Calculated properties

When HfZr2SeS5 [Cm] is calculated with rVV10, the unit cell volume (18 atoms) is 423.5 Å³.
When Zr<sub>5</sub>TiN<sub>6</sub> [P-6, No. 174] is calculated with DFT (PBEsol), the unit cell volume is 148.9 Å³, the number of formula units Z is 1 and the volume per atom is 12.41 Å³.
We ran revPBE on ZnSiP2 [Pmm2] and found that its unit cell volume (4 atoms) is 79.67 Å³.
When In<sub>5</sub>AlAs<sub>3</sub>Sb<sub>3</sub> [Amm2, No. 38] is calculated with BEEF-vdW (remark: doubtful: this method may have relaxed the cell to another structure than the given one), the unit cell volume is 649.9 Å³ and the number of formula units Z is 2.
When YAu<sub>4</sub>Ge<sub>2</sub> [Cmmm, No. 65] is calculated with r2SCAN meta-GGA, the conventional cell volume is 269.8 Å³ and the number of formula units Z is 2.
When Y3Rh2ZnAu2 [Ama2] is calculated with DFT (PBEsol), the volume of the unit cell (Z = 4) is 637.6 Å³.
We ran HSE06 hybrid DFT on HfPdAgAl [F-43m, No. 216] and found that its cell volume V is 272.1 Å³ and its number of formula units Z is 4.
We ran PET-OMat-S (machine-learned potential) on CaTiAsBr [Pmm2, No. 25] and found that its volume of the unit cell is 96.09 Å³ and its number of formula units Z is 1.
We ran DFT (PBEsol) on ZrSi<sub>2</sub> (zirconium disilicide) [Cmcm, No. 63] and found that its conventional cell volume (12 atoms) is 195.7 Å³.
When BeCdSnO<sub>4</sub> [P-42<sub>1</sub>m, No. 113] is calculated with MACE-MPA-0 (machine-learned potential), the cell volume V (14 atoms) is 185.1 Å³.
When SiC (carborundum) [P6<sub>3</sub>/mmc, No. 194] is calculated with DFT (PBEsol), the conventional cell volume is 33.58 Å³ and the number of atoms in the cell is 4.
We ran BEEF-vdW on ZrSeTe [P6<sub>3</sub>mc, No. 186] and found that its unit-cell volume is 187.3 Å³, its number of formula units Z is 2 and its volume per atom is 31.21 Å³.